DFT results

RbMg2AsSe (I-4m2, No. 119) / DFT (r2SCAN) / cell volume (Z = 2): 320.9 Å³ / volume per atom: 32.09 Å³
Au2NiSn (Fm-3m) / TPSS / cell volume (16 atoms): 269.6 Å³
Ag2ZrCl6 (R-3, No. 148) / hybrid DFT (HSE06) / cell volume (hexagonal axes, 27 atoms): 722.6 Å³
Fe2MnPt (Fm-3m, No. 225) / DFT (PBEsol) / cell volume: 200.5 Å³ / number of atoms in the cell: 16